DFT results

Crystal  Space group  System  Theory  Remark  Result  lab value
monoclinic TaSbO5  P2/m  (001) in-plane biaxial strain of -1.2%  GGA-PBEsol  -  harmonic average of the effective mass of holes over crystal directions 1.574 mₑ; strain-induced change in total energy 5.520 meV per atom; average in-plane stress (σxx + σyy)/2 (tensile > 0) -5.695 GPa  -
elpasolite cesium sodium yttrium fluoride  Fm-3m  -  GGA-PBEsol  doubtful  harmonic average of the effective mass of holes over crystal directions 8.719 mₑ  -
trigonal Cd2HgS2Se  P3m1  -  GLLB-SC  -  harmonic average of the effective mass of holes over crystal directions 0.204 mₑ  -
monoclinic HfGeSi2O8  Pm  -  GGA-PBEsol  -  harmonic average of the effective mass of holes over crystal directions 1.591 mₑ  -
tetragonal BaPbW2O8  I-4  -  DFT-LDA  -  harmonic average of the effective mass of holes over crystal directions 2.189 mₑ; G_VRH 25.33 GPa; isotropic Young's modulus in the Voigt–Reuss–Hill (VRH) scheme 68.60 GPa; highest phonon frequency at q = 0 for the cell used in the calculation 918.5 cm-1; mixing energy relative to PbWO4 and BaWO4 in the I41/a structure 6.339 meV per atom; ν (Hill average) 0.354  -
GaAl2As2Sb  I-4m2  -  GGA-PBEsol  -  harmonic average of the effective mass of holes over crystal directions 0.153 mₑ; G_VRH 35.54 GPa; isotropic Young's modulus in the Voigt–Reuss–Hill (VRH) scheme 89.90 GPa; C11 118.2 GPa; C12 25.26 GPa  -
α-germanium selenide  Pnma  two-dimensional (2D) nanosheet, 3L  GGA-PBE  doubtful  harmonic average of the effective mass of holes over crystal directions 0.231 mₑ  -
tetragonal B3P2Sb  I-4m2  -  TASK  -  harmonic average of the effective mass of holes over crystal directions 0.214 mₑ  -
monoclinic W2Se3S  Cm  two-dimensional (2D) nanosheet, 2L  r2SCAN+D3(BJ)  -  harmonic average of the effective mass of holes over crystal directions 1.163 mₑ  -
cubic potassium hexachlorostannate  Fm-3m  at 1 GPa  LDA (VWN)  doubtful  harmonic average of the effective mass of holes over crystal directions 1.199 mₑ  -
zinc blende cadmium sulphide  -  -2.25% (111) biaxial strain, out-of-plane dimension fixed  GGA-PBEsol  -  harmonic average of the effective mass of holes over crystal directions 0.277 mₑ; strain-induced change in total energy 11.51 meV per atom; average in-plane stress (σxx + σyy)/2 (tensile > 0) -3.388 GPa  unstrained CdS (phase not stated): hole mass = 0.81 m_e (1.7 K, cyclotron resonance)
rock salt strontium sulfide  Fm-3m  (001) in-plane biaxial strain of +1.2%  GGA-PBE  -  harmonic average of the effective mass of holes over crystal directions 0.531 mₑ  -
tetragonal K2HF  P4/mmm  -  r2SCAN+rVV10  -  harmonic average of the effective mass of holes over crystal directions 1.241 mₑ; mixing energy relative to KF and KH in the Fm-3m structure 9.863 meV per atom  -
In3GaP4  P-43m  -  PW91  -  harmonic average of the effective mass of holes over crystal directions 0.155 mₑ  -
quicklime  -  +3.6% (001) biaxial strain, out-of-plane dimension fixed  GGA-PBE  -  harmonic average of the effective mass of holes over crystal directions 0.889 mₑ; strain-induced change in total energy 25.16 meV per atom; average in-plane stress (σxx + σyy)/2 (tensile > 0) 7.289 GPa  -
orthorhombic GaAl4P3As2  Imm2  -  rSCAN  -  harmonic average of the effective mass of holes over crystal directions 0.399 mₑ  -
hexagonal boron nitride  P-6m2  -4.5% (0001) biaxial strain, out-of-plane dimension fixed  rev-vdW-DF2  doubtful  harmonic average of the effective mass of holes over crystal directions 0.853 mₑ  -
gallium phosphide  -  at 8 GPa  MS2  -  harmonic average of the effective mass of holes over crystal directions 0.248 mₑ  GaP (zincblende, F-43m) at ambient pressure: hole mass = 0.5 m_e (300 K)
orthorhombic potassium triselenide  Cmc21  -3% (010) biaxial strain, out-of-plane dimension fixed  DFT-LDA  -  harmonic average of the effective mass of holes over crystal directions 0.508 mₑ; strain-induced change in total energy 11.60 meV per atom; average in-plane stress (σxx + σyy)/2 (tensile > 0) -2.441 GPa  -
rhombohedral GaAlN2  R3m  +1.6% (0001) biaxial strain, out-of-plane dimension fixed  rev-vdW-DF2  -  harmonic average of the effective mass of holes over crystal directions 0.472 mₑ; strain-induced change in total energy 8.147 meV per atom; average in-plane stress (σxx + σyy)/2 (tensile > 0) 7.251 GPa  -
Li2LuCl5  I4/m  -0.75% uniaxial strain along [110]  DFT-LDA  doubtful  harmonic average of the effective mass of holes over crystal directions 1.084 mₑ  -
monoclinic Al2Ga2SiO8  C2/m  -  GGA-PBEsol  -  harmonic average of the effective mass of holes over crystal directions 3.089 mₑ  -
cubic KTO  Pm-3m  -  LAK  doubtful  harmonic average of the effective mass of holes over crystal directions 1.512 mₑ  -
aluminum arsenide  -  uniaxially strained by -1% along [111]  GGA-PBE  -  harmonic average of the effective mass of holes over crystal directions 0.230 mₑ; strain-induced change in total energy 0.928 meV per atom; axial stress under uniaxial loading (tensile positive) -1.225 GPa  -